First-principles data

According to HSE06 hybrid DFT, In<sub>2</sub>Ga<sub>2</sub>PAs<sub>3</sub> (P3m1, trigonal) has a conventional cell volume of 200.0 Å³, a number of formula units Z of 1 and a volume per atom of 25.00 Å³.